{"compound": "Sr3Si4", "space_group": "Immm", "method": "r2SCAN", "average Sr Bader charge [e]": 1.28, "average Si Bader charge [e]": -0.96}